DFT results

Q: What does r2SCAN give for the magnesium platinum phosphide MgPt5P (P4/mmm)?
A: The N(EF) with SOC is 0.41 per eV per atom and the cohesive energy per atom with spin-orbit coupling (SOC) is 5.01 eV/atom.

Q: What does r2SCAN give for the rhodium iridium zinc germanide RhIrZn4Ge2 (P-6m2)?
A: The N(EF) with SOC is 0.18 per eV per atom.

Task: estimate the r2SCAN result for NbFePt14 (P4/mmm).
Answer: N(EF) with SOC 0.94 per eV per atom and cohesive energy per atom with spin-orbit coupling (SOC) 5.45 eV/atom

Task: estimate the r2SCAN+rVV10 result for the potassium protactinium uranium selenide K2Pa2USe6 (C2/m).
Answer: N(EF) with SOC 0.41 per eV per atom